DFT results

V2TaGe6 [C222], Hf on the vanadium site (Hf_V), 1 in 8; DFT (PBEsol); substitution energy: -0.71 eV
GaCrSe3 [Cc], Ti on the Cr site (Ti_Cr), 1 in 6; rVV10; substitution energy: -1.24 eV
InVTiC [P-3m1], Sn on the In site (Sn_In), 1 in 8; r2SCAN+rVV10; substitution energy: -0.01 eV
HfNb2C2 [C2/m], Na substituting for Hf, 1 in 7; DFT-LDA (remark: doubtful: it includes the strain energy of another functional's geometry); substitution energy: 4.64 eV
sodalite-type tetracalcium trialuminate, Rh on the Al site (Rh_Al), 1 in 12; r2SCAN+D3(BJ); substitution energy: 8.51 eV
ZnPd8Mg2 [Cmmm], In on the Mg site (In_Mg), 1 in 6; HSE06 hybrid DFT; substitution energy: -0.12 eV
Al6TaTi5 [Cmmm], vanadium on the Ti site (next to 8 Al, 1 Ta and 3 Ti), 1 in 15; r2SCAN meta-GGA; substitution energy: 0.43 eV
Cu2C3S3 [P-1], B substituting for C (site 3 of 3), 1 in 12; HSE06 hybrid DFT; substitution energy: 0.11 eV